Calculated properties

Calculations on ordered Al₁.₂₅Ga₀.₇₅O₃ (P1) with DFT-PBEsol (remark: doubtful: the cell isn't fully relaxed) yield a conventional cell volume (20 atoms) of 174.8 Å³.
With DFT-HSE06, we obtain for Cs6Cr2O7 (P21/c) a volume of the unit cell (30 atoms) of 709.2 Å³.
Calculations on WNa₄O₅ (P4/n) with DFT-PBE yield a unit cell volume of 265.4 Å³ and a number of atoms in the cell of 20.
With r2SCAN+rVV10, we obtain for NpPdTlTe₃ (P2₁/m) a conventional cell volume (Z = 2) of 385.0 Å³.
With DFT-HSE06, we obtain for copper trifluoride (CuF₃) (R-3c) a unit-cell volume (hexagonal axes) of 274.1 Å³ and a number of formula units Z of 6.
Calculations on MgLa₂O₄ (Cmce) with DFT-r2SCAN yield a unit cell volume (Z = 4) of 384.7 Å³.
Calculations on Fe2Pt7 (P-62m) with PET-OMat-S (machine-learned potential) yield a cell volume V (Z = 1) of 135.8 Å³.
Calculations on MgGaAlSe₄ (R3m) with MACE-MPA-0 (machine-learned potential) yield a volume of the conventional unit cell (hexagonal axes) of 516.4 Å³ and a number of formula units Z of 3.